DFT results

formula & symmetry & functional & lowest zone-center optical phonon frequency (negative if imaginary) [cm^-1] \\
\hline
cubic Ge5Si3 & P-43m & GFN1-xTB (tight binding) & 69.84 \\
monoclinic TaNbW2Si4C8 & Cm & PET-OMAD-S (machine-learned potential) & 80.96 \\